Calculated properties

TiVSb (P-3m1); r²SCAN; mass per unit volume: 6.94 g/cc; energy above the lowest-energy combination of other phases: 107 meV atom⁻¹; atomization energy per atom: 4.30 eV/atom; DOS(EF): 0.59 per eV per atom